Computed values

Calculations on Ca₂N (Fd3̄m) with r2SCAN yield an E_form of -0.88 eV/atom. Calculations on Ba₃S₂Te (P3̄m1) with AM05 yield an E_form of -1.94 eV/atom. Calculations on Y2InC (P63/mmc) with SevenNet-l3i5 (machine-learned potential) yield an E_form of -0.51 eV/atom. Calculations on ScIrCuSn (F4̄3m) with r2SCAN yield an E_form of -0.54 eV/atom. With PET-MAD-S 1.6 (machine-learned potential), we obtain for Ba₄RhAsBrCl (P2/m) an E_form of -1.60 eV/atom. As measured, CsOH (Cmcm) has a formation enthalpy of -417 kJ/mol (298 K). Calculations on CsOH (Cmc21) with revPBE+D3 yield an E_form of -1.32 eV/atom. With PBEsol, we obtain for Pb₄SnSe₂Te₃ (R3m) an E_form of -0.42 eV/atom. Calculations on SnBiSe₂ (P2₁/m) with HSE06 (remark: doubtful: it includes the strain energy of another functional's geometry) yield an E_form of -0.25 eV/atom. With r2SCAN, we obtain for Nb5MnRu6 (Immm) an E_form of -0.29 eV/atom. With r2SCAN, we obtain for Sr₂SeO₅ (C2/m) (spin-paired calculation) an E_form of -2.03 eV/atom. Calculations on Bi8S3 (R-3m) with r²SCAN+D4 yield an E_form of -0.17 eV/atom. With r2SCAN, we obtain for HfFe₄Zn₈ (I4/mmm) an E_form of -0.01 eV/atom.